Computed values

Q: What does TM give for IrPdSi2 (space group Pmc21)?
A: The E_form is -0.70 eV atom⁻¹.

Q: What does r²SCAN give for Cu2GaAlSe2S2 (space group C2) (at 300 K)?
A: The lattice thermal conductivity κL is 6.4 W/mK, the κL (isotopically pure) is 6.4 W/mK, the κL at 100 nm grain size is 2.6 W/mK, the lattice heat diffusivity is 3.4 mm²/s, the ρc_v is 1.88 MJ/(m³ K) and the Cv-weighted anharmonic phonon linewidth as % of frequency is 2.6.

Task: estimate the r2SCAN+rVV10 result for orthorhombic GeRb2Sb2 (space group Ibam, orthorhombic).
Answer: E_hull 46 meV/atom, cohesive energy 2.67 eV atom⁻¹, crystallographic density Dx 4.10 g/cm^3 and formation energy with SOC -0.411 eV atom⁻¹

Task: estimate the HSE06 result for rhombohedral Cl2CsTl (space group R-3m, rhombohedral).
Answer: calculated smallest valence-to-conduction band separation at the same k-point 4.70 eV, calculated energy gap including spin-orbit interaction 4.24 eV and calculated spin-orbit-corrected direct band-gap energy 4.51 eV

Q: What does r2SCAN+rVV10 give for a random substitutional alloy of Sc0.767Pb0.233Se (space group Imm2, orthorhombic) (remark: The cell didn't keep the structure that is given, since its atoms moved up to 3.8 Å from their sites and it was strained by 18%, so its values are those of a distorted form)?
A: The mixing enthalpy is 4.7 meV/atom, the ΔH_mix/[x(1 − x)] is 0.052 eV per shared site, the crystallographic density Dx is 5.48 g/cm^3 and the excess volume relative to Vegard's law is 18.7 %.

Task: estimate the r²SCAN result for rhombohedral CuGe2Rh4 (space group R-3m, rhombohedral).
Answer: interband ε2 at 3 eV 12 and interband ε2 at 5 eV 8.0

Q: What does r2SCAN+U give for monoclinic Cs2Cu3F12Sn (space group P2_1/c, monoclinic)?
A: The tin 5p occupation number per atom is 0.7, the centre of gravity of the occupied Sn 5p states with respect to the top of the valence band is -4.40 eV, the fluorine 2p occupation number per atom is 5.7 and the centre of gravity of the occupied F 2p states with respect to the top of the valence band is -2.80 eV.

Task: estimate the r²SCAN result for orthorhombic Ca2N2Sn3Sr5 (space group Cmmm, orthorhombic).
Answer: principal EFG component Vzz at the Ca site -9.59 ×10²¹ V/m², Ca-site field-gradient asymmetry parameter 0.01, modulus of the calcium nuclear quadrupole coupling e²Qq/h 9.46 MHz, highest pure quadrupole resonance frequency of calcium 2.03 MHz, principal EFG component Vzz at the N site -0.98 ×10²¹ V/m² and N-site field-gradient asymmetry parameter 0.10

Q: What does PBEsol give for the (110) surface of BaCuBi (space group I41md) (5.0 Å film)?
A: The calculated direct gap Eg,dir is 0.403 eV.

Task: estimate the r2SCAN+SOC result for tetragonal FeNb6Pd (space group I4/mmm, tetragonal).
Answer: orbital moment μL of Pd for spins parallel to the c axis 0.004 μ_B, orbital magnetic moment of iron with spins along the a axis 0.054 μ_B and orbital magnetic moment of palladium with spins along the a axis 0.005 μ_B

Task: estimate the r²SCAN result for Y2HfZrN2O4 (space group C2).
Answer: E_form -3.05 eV atom⁻¹

Task: estimate the r2SCAN+rVV10 result for the neutral V_W defect in hexagonal ordered W0.875Mo0.125Se2 (space group P-6m2, hexagonal) (1a position, fractional coordinates 0, 0, 0, tungsten-rich environment).
Answer: total moment difference (final − initial) 0.0 μ_B

Q: What does r²SCAN give for rhombohedral Ni3PdPt3 (space group R-3, rhombohedral)?
A: The principal EFG component Vzz at the Ni site is 2.05 ×10²¹ V/m², the modulus of the nickel nuclear quadrupole coupling e²Qq/h is 8.01 MHz, the highest pure quadrupole resonance frequency of nickel is 4.13 MHz, the principal EFG component Vzz at the Pd site is 1.44 ×10²¹ V/m² and the Pd-site field-gradient asymmetry parameter is 0.00.

Q: What does r²SCAN give for Cs3NaMg2Pb2 (space group Pm)?
A: The electron effective mass along b is 0.16 m0, the electron mass parallel to the a-axis is 0.21 m0 and the conduction-band effective mass normal to the (001) plane is 0.33 m0.

Task: estimate the r2SCAN+rVV10 result for a film of cubic BP(111)B on orthorhombic BaPdS2(110).
Answer: interface dipole potential step ΔV 2.04 eV

Task: estimate the r2SCAN+rVV10 with HSE06 band edges result for Ag(001) in contact with PbF2(110).
Answer: Schottky barrier height for electrons 2.28 eV